DFT results

r2SCAN + SOC run on La4Zr3O12 (P-1, #2), holes in the valence band (remark: The holes are so heavy that they may hop rather than move in bands, which the calculation assumes) finished: thermoelectric power (TEP) at 900 K with doping of 1e+18 per cubic centimetre = 850 uV/K, thermoelectric power (TEP) at 900 K with doping of 1e+19 per cubic centimetre = 651 uV/K, thermoelectric power (TEP) at 900 K with doping of 1e+20 per cubic centimetre = 453 uV/K, thermoelectric power (TEP) at 900 K with doping of 1e+21 per cubic centimetre = 255 uV/K
r2SCAN + SOC run on α-Na2S2, electrons as charge carriers (remark: The undoped crystal's own electrons and holes change the coefficient by 10 μV/K or more up to 10¹⁸ per cm³ at 900 K, and the second set's often at heavier doping and lower temperature too. Those values hang on the gap, and on giving electrons and holes the same relaxation time. r2SCAN usually makes a gap too narrow. HSE06 gives these bands a gap of 1.89 eV) finished: thermoelectric power (TEP) at 900 K with doping of 1e+18 per cubic centimetre = -703 uV/K, thermoelectric power (TEP) at 900 K with doping of 1e+19 per cubic centimetre = -520 uV/K, thermoelectric power (TEP) at 900 K with doping of 1e+20 per cubic centimetre = -327 uV/K, thermoelectric power (TEP) at 900 K with doping of 1e+21 per cubic centimetre = -152 uV/K
HSE06 + SOC run on SrAg2F8 (I422, #97), holes in the valence band finished: thermoelectric power (TEP) at 900 K with doping of 1e+18 per cubic centimetre = 830 uV/K, thermoelectric power (TEP) at 900 K with doping of 1e+19 per cubic centimetre = 632 uV/K, thermoelectric power (TEP) at 900 K with doping of 1e+20 per cubic centimetre = 434 uV/K, thermoelectric power (TEP) at 900 K with doping of 1e+21 per cubic centimetre = 241 uV/K
r2SCAN + SOC run on BaMg2Si2 (I4/mmm, #139), holes in the valence band (remark: The undoped crystal's own electrons and holes change the coefficient by 10 μV/K or more up to 10²¹ per cm³ at 300 K, up to 10²¹ at 600 K and up to 10²¹ at 900 K, and the second set's often at heavier doping and lower temperature too. Those values, of which some even have their sign reversed, hang on the overlap, and on giving electrons and holes the same relaxation time. r2SCAN can close a real gap. HSE06 gives these bands no gap) finished: thermoelectric power (TEP) at 900 K with doping of 1e+18 per cubic centimetre = -11 uV/K, thermoelectric power (TEP) at 900 K with doping of 1e+19 per cubic centimetre = -10 uV/K, thermoelectric power (TEP) at 900 K with doping of 1e+20 per cubic centimetre = -6 uV/K, thermoelectric power (TEP) at 900 K with doping of 1e+21 per cubic centimetre = 27 uV/K
r2SCAN + SOC run on MoSb2O6 (P-1, #2), electrons as charge carriers finished: thermoelectric power (TEP) at 900 K with doping of 1e+18 per cubic centimetre = -666 uV/K, thermoelectric power (TEP) at 900 K with doping of 1e+19 per cubic centimetre = -468 uV/K, thermoelectric power (TEP) at 900 K with doping of 1e+20 per cubic centimetre = -270 uV/K, thermoelectric power (TEP) at 900 K with doping of 1e+21 per cubic centimetre = -75 uV/K
HSE06 + SOC run on BaTi2O5 (C2/m), electrons finished: thermoelectric power (TEP) at 900 K with doping of 1e+18 per cubic centimetre = -642 uV/K, thermoelectric power (TEP) at 900 K with doping of 1e+19 per cubic centimetre = -444 uV/K, thermoelectric power (TEP) at 900 K with doping of 1e+20 per cubic centimetre = -251 uV/K, thermoelectric power (TEP) at 900 K with doping of 1e+21 per cubic centimetre = -92 uV/K
HSE06 + SOC run on BaMgSi (Pnma), holes finished: thermoelectric power (TEP) at 900 K with doping of 1e+18 per cubic centimetre = 43 uV/K, thermoelectric power (TEP) at 900 K with doping of 1e+19 per cubic centimetre = 147 uV/K, thermoelectric power (TEP) at 900 K with doping of 1e+20 per cubic centimetre = 258 uV/K, thermoelectric power (TEP) at 900 K with doping of 1e+21 per cubic centimetre = 97 uV/K
r2SCAN + SOC run on HgCdS2 (P-4m2), holes (remark: The undoped crystal's own electrons and holes change the coefficient by 10 μV/K or more up to 10¹⁸ per cm³ at 600 K and up to 10¹⁹ at 900 K, and the second set's often at heavier doping and lower temperature too. Those values, of which some even have their sign reversed, hang on the gap, and on giving electrons and holes the same relaxation time. r2SCAN usually makes a gap too narrow. HSE06 gives these bands a gap of 1.22 eV) finished: thermoelectric power (TEP) at 900 K with doping of 1e+18 per cubic centimetre = -10 uV/K, thermoelectric power (TEP) at 900 K with doping of 1e+19 per cubic centimetre = 498 uV/K, thermoelectric power (TEP) at 900 K with doping of 1e+20 per cubic centimetre = 335 uV/K, thermoelectric power (TEP) at 900 K with doping of 1e+21 per cubic centimetre = 153 uV/K
HSE06 + SOC run on K2Zr(BO3)2 (R-3m), holes finished: thermoelectric power (TEP) at 900 K with doping of 1e+18 per cubic centimetre = 728 uV/K, thermoelectric power (TEP) at 900 K with doping of 1e+19 per cubic centimetre = 530 uV/K, thermoelectric power (TEP) at 900 K with doping of 1e+20 per cubic centimetre = 332 uV/K, thermoelectric power (TEP) at 900 K with doping of 1e+21 per cubic centimetre = 141 uV/K
HSE06 + SOC run on CuSnAsS4 (Imma, #74), holes in the valence band finished: thermoelectric power (TEP) at 900 K with doping of 1e+18 per cubic centimetre = -58 uV/K, thermoelectric power (TEP) at 900 K with doping of 1e+19 per cubic centimetre = 432 uV/K, thermoelectric power (TEP) at 900 K with doping of 1e+20 per cubic centimetre = 346 uV/K, thermoelectric power (TEP) at 900 K with doping of 1e+21 per cubic centimetre = 157 uV/K
HSE06 + SOC run on CsMo3S3 (P63/m, #176), electrons as charge carriers finished: thermoelectric power (TEP) at 900 K with doping of 1e+18 per cubic centimetre = -2 uV/K, thermoelectric power (TEP) at 900 K with doping of 1e+19 per cubic centimetre = -2 uV/K, thermoelectric power (TEP) at 900 K with doping of 1e+20 per cubic centimetre = 0 uV/K
r2SCAN + SOC run on CuInMo2O8 (C2/c, #15), electrons as charge carriers (remark: The undoped crystal's own electrons and holes change the coefficient by 10 μV/K or more up to 10¹⁹ per cm³ at 600 K and up to 10²⁰ at 900 K, and the second set's often at heavier doping and lower temperature too. Those values hang on the gap, and on giving electrons and holes the same relaxation time. r2SCAN usually makes a gap too narrow. HSE06 gives these bands a gap of 1.18 eV) finished: thermoelectric power (TEP) at 900 K with doping of 1e+18 per cubic centimetre = -150 uV/K, thermoelectric power (TEP) at 900 K with doping of 1e+19 per cubic centimetre = -182 uV/K, thermoelectric power (TEP) at 900 K with doping of 1e+20 per cubic centimetre = -298 uV/K, thermoelectric power (TEP) at 900 K with doping of 1e+21 per cubic centimetre = -163 uV/K